First-principles data

| Compound | Space group | System | Functional | Remark | Result | expt. |
|---|---|---|---|---|---|---|
| Sc2CrVO6 | No. 146 | at 600 K | r2SCAN+U | - | lattice thermal conductivity (a) 6.9 W/(m K); lattice thermal conductivity (b) 6.9 W/(m K); lattice thermal conductivity (c) 6.1 W/(m K) | - |
| AuSeO3 | No. 2 | at 300 K | r2SCAN+rVV10 | - | lattice thermal conductivity 3.4 W/(m K); isotopically pure lattice thermal conductivity 3.4 W/(m K); lattice thermal conductivity in 100 nm grains 2.7 W/(m K); lattice thermal diffusivity 1.6 mm²/s; isochoric heat capacity 2.08 MJ/(m³ K); heat capacity weighted anharmonic linewidth percent of frequency 2.1 | - |
| TlTmS2 | R-3m | at 300 K | r2SCAN+rVV10 | - | lattice thermal conductivity 2.0 W/(m K); isotopically pure lattice thermal conductivity 2.0 W/(m K); lattice thermal conductivity in 100 nm grains 1.6 W/(m K); lattice thermal diffusivity 1.3 mm²/s; isochoric heat capacity 1.57 MJ/(m³ K); heat capacity weighted anharmonic linewidth percent of frequency 3.9 | - |
| neodymium metaborate (NdB3O6) | No. 15 | at 600 K | r2SCAN | - | lattice thermal conductivity (a) 4.6 W/(m K); lattice thermal conductivity (b) 2.0 W/(m K); lattice thermal conductivity (c) 2.1 W/(m K) | - |
| BaCo3(P2O7)2 | No. 14 | at 600 K | r2SCAN+U | - | lattice thermal conductivity 1.5 W/(m K); isotopically pure lattice thermal conductivity 1.5 W/(m K); lattice thermal conductivity in 100 nm grains 1.4 W/(m K); lattice thermal diffusivity 0.52 mm²/s; isochoric heat capacity 2.97 MJ/(m³ K); heat capacity weighted anharmonic linewidth percent of frequency 4.2 | - |
| orthorhombic praseodymium scandate | - | at 300 K | r2SCAN | - | lattice thermal conductivity (a) 5.1 W/(m K); lattice thermal conductivity (b) 5.6 W/(m K); lattice thermal conductivity (c) 6.0 W/(m K) | - |
| VSF3 | No. 14 | at 300 K | r2SCAN+U | - | lattice thermal conductivity 1.8 W/(m K); isotopically pure lattice thermal conductivity 1.8 W/(m K); lattice thermal conductivity in 100 nm grains 1.5 W/(m K); lattice thermal diffusivity 0.75 mm²/s; isochoric heat capacity 2.35 MJ/(m³ K); heat capacity weighted anharmonic linewidth percent of frequency 4.1 | - |
| Sr2PtTiO6 | No. 14 | at 600 K | r2SCAN | - | lattice thermal conductivity (a) 2.3 W/(m K); lattice thermal conductivity (b) 2.3 W/(m K); lattice thermal conductivity (c) 2.0 W/(m K) | - |
| chalcopyrite CdGeP2 | I-42d | at 300 K | r2SCAN | - | lattice thermal conductivity 14 W/(m K); isotopically pure lattice thermal conductivity 15 W/(m K); lattice thermal conductivity in 100 nm grains 4.6 W/(m K); lattice thermal diffusivity 8.6 mm²/s; isochoric heat capacity 1.65 MJ/(m³ K); heat capacity weighted anharmonic linewidth percent of frequency 0.68 | thermal conductivity = 0.11 W/(cm K) (polycrystal, 298.2 K, n-type, stoichiometric) |
| Ba4NiSbO8 | No. 65 | at 300 K | r2SCAN+U | - | lattice thermal conductivity 4.7 W/(m K); isotopically pure lattice thermal conductivity 4.8 W/(m K); lattice thermal conductivity in 100 nm grains 3.2 W/(m K); lattice thermal diffusivity 2.1 mm²/s; isochoric heat capacity 2.25 MJ/(m³ K); heat capacity weighted anharmonic linewidth percent of frequency 2.4 | - |
| strontium iron niobate (Sr2FeNbO6) | No. 14 | at 300 K | r2SCAN+U | - | lattice thermal conductivity 3.1 W/(m K); isotopically pure lattice thermal conductivity 3.1 W/(m K); lattice thermal conductivity in 100 nm grains 2.8 W/(m K); lattice thermal diffusivity 1.2 mm²/s; isochoric heat capacity 2.68 MJ/(m³ K); heat capacity weighted anharmonic linewidth percent of frequency 3.6 | - |
| ZnSiAsP | I212121 | at 300 K | r2SCAN | - | lattice thermal conductivity 20 W/(m K); isotopically pure lattice thermal conductivity 21 W/(m K); lattice thermal conductivity in 100 nm grains 6.2 W/(m K); lattice thermal diffusivity 11 mm²/s; isochoric heat capacity 1.79 MJ/(m³ K); heat capacity weighted anharmonic linewidth percent of frequency 0.71 | - |
| NiTi2O5 | No. 63 | at 600 K | r2SCAN+U | - | lattice thermal conductivity 4.6 W/(m K); isotopically pure lattice thermal conductivity 4.6 W/(m K); lattice thermal conductivity in 100 nm grains 3.4 W/(m K); lattice thermal diffusivity 1.4 mm²/s; isochoric heat capacity 3.36 MJ/(m³ K); heat capacity weighted anharmonic linewidth percent of frequency 7.0 | - |
| Ho2Te4O11 | No. 15 | at 600 K | r2SCAN | - | lattice thermal conductivity 1.5 W/(m K); isotopically pure lattice thermal conductivity 1.5 W/(m K); lattice thermal conductivity in 100 nm grains 1.3 W/(m K); lattice thermal diffusivity 0.57 mm²/s; isochoric heat capacity 2.69 MJ/(m³ K); heat capacity weighted anharmonic linewidth percent of frequency 5.2 | - |
| ZnSiP | No. 8 | at 300 K | r2SCAN+rVV10 | - | lattice thermal conductivity (a) 14 W/(m K); lattice thermal conductivity (b) 19 W/(m K); lattice thermal conductivity (c) 3.2 W/(m K) | - |
| Ag2CdO4 | No. 88 | at 300 K | r2SCAN | - | lattice thermal conductivity 6.5 W/(m K); isotopically pure lattice thermal conductivity 6.6 W/(m K); lattice thermal conductivity in 100 nm grains 4.5 W/(m K); lattice thermal diffusivity 2.4 mm²/s; isochoric heat capacity 2.68 MJ/(m³ K); heat capacity weighted anharmonic linewidth percent of frequency 1.6 | - |
| KLi4NbO5 | P-1 | at 600 K | r2SCAN | - | lattice thermal conductivity 1.6 W/(m K); isotopically pure lattice thermal conductivity 1.6 W/(m K); lattice thermal conductivity in 100 nm grains 1.6 W/(m K); lattice thermal diffusivity 0.47 mm²/s; isochoric heat capacity 3.51 MJ/(m³ K); heat capacity weighted anharmonic linewidth percent of frequency 7.8 | - |
| MnGa | No. 166 | at 300 K | r2SCAN | metallic, and in good metals electrons carry most of the heat; the lattice part leaves out scattering by electrons, so may be too high | lattice thermal conductivity (a) 1.5 W/(m K); lattice thermal conductivity (b) 1.5 W/(m K); lattice thermal conductivity (c) 1.7 W/(m K) | - |
| Sr5V3O12(O2) | No. 176 | at 300 K | r2SCAN | - | lattice thermal conductivity (a) 0.90 W/(m K); lattice thermal conductivity (b) 0.90 W/(m K); lattice thermal conductivity (c) 1.6 W/(m K) | - |
| trititanium aluminide (Ti3Al) | No. 194 | at 600 K | r2SCAN | metallic, and in good metals electrons carry most of the heat; by r2SCAN, their part is 14 W/(m K) at 300 K; the lattice part leaves out scattering by electrons, so may be too high | lattice thermal conductivity 8.5 W/(m K); isotopically pure lattice thermal conductivity 8.8 W/(m K); lattice thermal conductivity in 100 nm grains 6.8 W/(m K); lattice thermal diffusivity 3.5 mm²/s; isochoric heat capacity 2.43 MJ/(m³ K); heat capacity weighted anharmonic linewidth percent of frequency 1.3 | - |
| ZnGeTeO6 | No. 149 | at 300 K | r2SCAN | - | lattice thermal conductivity 7.8 W/(m K); isotopically pure lattice thermal conductivity 7.9 W/(m K); lattice thermal conductivity in 100 nm grains 5.5 W/(m K); lattice thermal diffusivity 2.8 mm²/s; isochoric heat capacity 2.75 MJ/(m³ K); heat capacity weighted anharmonic linewidth percent of frequency 1.6 | - |
| La3AgSiS7 | No. 173 | at 600 K | r2SCAN | - | lattice thermal conductivity 1.2 W/(m K); isotopically pure lattice thermal conductivity 1.2 W/(m K); lattice thermal conductivity in 100 nm grains 1.0 W/(m K); lattice thermal diffusivity 0.69 mm²/s; isochoric heat capacity 1.74 MJ/(m³ K); heat capacity weighted anharmonic linewidth percent of frequency 3.9 | - |
| AlCrF6 | No. 148 | at 600 K | r2SCAN+U | - | lattice thermal conductivity 7.5 W/(m K); isotopically pure lattice thermal conductivity 7.5 W/(m K); lattice thermal conductivity in 100 nm grains 6.3 W/(m K); lattice thermal diffusivity 2.2 mm²/s; isochoric heat capacity 3.43 MJ/(m³ K); heat capacity weighted anharmonic linewidth percent of frequency 3.0 | - |
| Ca2TaWO6 | No. 14 | at 600 K | r2SCAN+U | - | lattice thermal conductivity 3.2 W/(m K); isotopically pure lattice thermal conductivity 3.2 W/(m K); lattice thermal conductivity in 100 nm grains 2.7 W/(m K); lattice thermal diffusivity 1.0 mm²/s; isochoric heat capacity 3.16 MJ/(m³ K); heat capacity weighted anharmonic linewidth percent of frequency 4.7 | - |
| ZnCoTeO6 | No. 163 | at 600 K | r2SCAN+U | - | lattice thermal conductivity 3.1 W/(m K); isotopically pure lattice thermal conductivity 3.1 W/(m K); lattice thermal conductivity in 100 nm grains 2.6 W/(m K); lattice thermal diffusivity 0.86 mm²/s; isochoric heat capacity 3.60 MJ/(m³ K); heat capacity weighted anharmonic linewidth percent of frequency 4.3 | - |
| Fe3TeO8 | No. 3 | at 300 K | r2SCAN+U | - | lattice thermal conductivity (a) 11 W/(m K); lattice thermal conductivity (b) 9.2 W/(m K); lattice thermal conductivity (c) 13 W/(m K) | - |
| bismuth selenide (Bi2Se3) | No. 11 | at 300 K | r2SCAN+rVV10 | - | lattice thermal conductivity 1.4 W/(m K); isotopically pure lattice thermal conductivity 1.4 W/(m K); lattice thermal conductivity in 100 nm grains 1.0 W/(m K); lattice thermal diffusivity 1.1 mm²/s; isochoric heat capacity 1.32 MJ/(m³ K); heat capacity weighted anharmonic linewidth percent of frequency 4.3 | Bi2Se3 (R-3m): thermal conductivity = 2.4 W/(m K) (298 K) |
| Tm(SO4)(OH) | No. 14 | at 600 K | r2SCAN | - | lattice thermal conductivity 1.2 W/(m K); isotopically pure lattice thermal conductivity 1.2 W/(m K); lattice thermal conductivity in 100 nm grains 1.1 W/(m K); lattice thermal diffusivity 0.38 mm²/s; isochoric heat capacity 3.20 MJ/(m³ K) | - |
| NaTlO2 | No. 166 | at 300 K | r2SCAN | - | lattice thermal conductivity 5.7 W/(m K); isotopically pure lattice thermal conductivity 5.7 W/(m K); lattice thermal conductivity in 100 nm grains 4.0 W/(m K); lattice thermal diffusivity 2.1 mm²/s; isochoric heat capacity 2.70 MJ/(m³ K); heat capacity weighted anharmonic linewidth percent of frequency 4.4 | - |
| Mg4B6O12Se | No. 217 | at 300 K | r2SCAN | - | lattice thermal conductivity 14 W/(m K); isotopically pure lattice thermal conductivity 14 W/(m K); lattice thermal conductivity in 100 nm grains 7.4 W/(m K); lattice thermal diffusivity 5.9 mm²/s; isochoric heat capacity 2.32 MJ/(m³ K); heat capacity weighted anharmonic linewidth percent of frequency 1.0 | - |
| half-Heusler TiRhSb | - | at 300 K | r2SCAN | - | lattice thermal conductivity 22 W/(m K); isotopically pure lattice thermal conductivity 22 W/(m K); lattice thermal conductivity in 100 nm grains 10 W/(m K); lattice thermal diffusivity 11 mm²/s; isochoric heat capacity 2.03 MJ/(m³ K); heat capacity weighted anharmonic linewidth percent of frequency 0.35 | - |
| Zr5Sb3S | No. 193 | at 600 K | r2SCAN | metallic, and in good metals electrons carry most of the heat; the lattice part leaves out scattering by electrons, so may be too high | lattice thermal conductivity 1.9 W/(m K); isotopically pure lattice thermal conductivity 1.9 W/(m K); lattice thermal conductivity in 100 nm grains 1.7 W/(m K); lattice thermal diffusivity 0.96 mm²/s; isochoric heat capacity 1.95 MJ/(m³ K); heat capacity weighted anharmonic linewidth percent of frequency 2.9 | - |